tetragonal TaHf₂B₂ (P4/mbm, no. 127), spin polarisation off by r2SCAN => calculated bandgap 0.00 eV
cubic BiPu₄N₃ (Pm3̄m, no. 221) by PBEsol (remark: doubtful) => ΔE_f -0.28 eV per atom
trigonal WHf₃Ti₂C₃ (P3m1, no. 156) by PBEsol => second-order elastic constant C33 304.1 GPa, second-order elastic constant C44 42.43 GPa, isotropic Poisson ratio (VRH) 0.290, longitudinal sound speed in the polycrystalline material 4.912 km/s, polycrystalline shear wave velocity 2.673 km/s, Debye temperature from elastic constants 365.8 K
rhombohedral Be₃CdS₃Te (R3m, no. 160) by PBEsol => bulk modulus B 73 GPa
trigonal Sn₄Rh (101̄1) surface (P3₁21, no. 152), Sn termination above 2 Sn by r2SCAN => electron work function 4.24 eV
orthorhombic Zn₅Pd₆Ca (Cmmm, no. 65) by r2SCAN => average partial charge on calcium by Bader partitioning 1.30 e, average partial charge on palladium by Bader partitioning -0.54 e, average partial charge on zinc by Bader partitioning 0.39 e
monoclinic InAsS (101̄) surface (P2₁/m, no. 11), S termination above As by r2SCAN+rVV10 => displacement of surface sulfur atoms away from the middle of the slab 0.04 Å
tetragonal Ga₂Rh₄FeMn (P4/mmm, no. 123) by r2SCAN => real part ε_1 of the complex permittivity for 633 nm light 6.3, ε″(633 nm) 23
CuMg2AlSe4 (I-42m), Mg on Cu's site, in the growth that favours it most by r2SCAN with HSE06 band edges => defect formation enthalpy with the Fermi energy at midgap 0.31 eV
orthorhombic NpNaO₄ (Cmmm, no. 65) by r2SCAN shifted to the HSE06 gap + SOC => long-wavelength refractive index 2.15, high-frequency dielectric constant 4.62, RI at 589 nm 2.32, birefringence Δn at long wavelengths 0.625, birefringence at a wavelength of 589 nm 0.859, direct absorption edge (α = 1 μm⁻¹) 2.52 eV
rock-salt InSe by r2SCAN => average partial charge on indium by Bader partitioning 0.89 e, average partial charge on selenium by Bader partitioning -0.89 e
tetragonal TaO₂(100)/orthorhombic TiSi(210) by r2SCAN+rVV10 => work of separation 1.25 J/m^2, shortest interatomic distance across the interface 1.78 Å, work function difference (TaO₂ minus TiSi) 0.317 eV
monoclinic Tl₂Te₃ (010) surface (C2/c, no. 15), 6.5 Å thin film by MACE-MPA-0 (machine-learned potential) => surface energy σ 0.13 J/m^2
tetragonal BiZn₂Rh₅La₂ (P4/mbm, no. 127) by r2SCAN => electric field gradient (EFG) V_zz at lanthanum nuclei 9.50 ×10²¹ V/m², (V_xx − V_yy)/V_zz at the La site 0.86, La NQCC (absolute value) 47.3 MHz, highest-frequency La NQR line 9.34 MHz, electric field gradient (EFG) V_zz at zinc nuclei -7.20 ×10²¹ V/m², (V_xx − V_yy)/V_zz at the Zn site 0.17
amorphous Si₀.₃₆C₀.₆₄:H (11 at.% H, ρ = 2.362 g/cm³) by r2SCAN+rVV10 (remark: a learned potential made the glass) => tensile modulus 189.760 GPa, average bond length 1.809 Å, energy of formation 0.337 eV per atom, p -1.926 GPa
rhombohedral Bi₂ZnK₂Cs₂ (R3̄m, no. 166) by SOGGA => ΔE_f -0.30 eV per atom
monoclinic PdCsP₄O₁₂ (P2₁, no. 4) by r2SCAN => minimum phosphorus–oxygen bond distance d_min 1.46 Å, minimum palladium–oxygen bond distance d_min 2.00 Å, minimum cesium–oxygen bond distance d_min 2.96 Å
rock-salt KBr, p-type transport by HSE06 + SOC => Seebeck coefficient (1e+18 cm⁻³ doping, 900 K) 803 μV K⁻¹, Seebeck coefficient (1e+19 cm⁻³ doping, 900 K) 604 μV K⁻¹, Seebeck coefficient (1e+20 cm⁻³ doping, 900 K) 407 μV K⁻¹, Seebeck coefficient (1e+21 cm⁻³ doping, 900 K) 217 μV K⁻¹
rhombohedral AlGa₂Ag (R3m, no. 160) by r2SCAN => real part ε_1 of the complex permittivity for 633 nm light -40, ε″(633 nm) 27
tetragonal ordered YAs₀.₁₂₅P₀.₃₇₅Sb₀.₅ (I4/mmm, no. 139) by PBEsol+SOC => atomic volume 25.6 Å³ per atom
tetragonal IrCs₂I₂Cl₄ (I4/mmm, no. 139) by r2SCAN+rVV10 => average partial charge on cesium by Bader partitioning 0.86 e, average partial charge on iridium by Bader partitioning 0.89 e, average partial charge on iodine by Bader partitioning -0.19 e, average partial charge on chlorine by Bader partitioning -0.55 e
hexagonal In₂S₃ (P6₁, no. 169) by r2SCAN+rVV10 and r2SCAN => elastic stiffness C11 46.5 GPa, elastic stiffness C12 23.8 GPa, elastic stiffness C13 18.4 GPa, elastic stiffness C33 43.2 GPa, elastic stiffness C44 17.1 GPa
Y3Ga8 (C2/m) by r2SCAN => elastic stiffness C44 58.4 GPa, elastic stiffness C55 55.1 GPa, elastic stiffness C66 59.1 GPa, elastic stiffness C15 -4.9 GPa, elastic stiffness C25 -3.0 GPa, elastic stiffness C35 -7.6 GPa
La2ThSe5 (Pnma) by r2SCAN+rVV10 => calculated bandgap 1.42 eV